First-principles data

## Sr3Er2Ru12O36 (#6)
r2SCAN results
remark: 4f moments left out
magnetic moment per atom: 0.00 Bohr magnetons per atom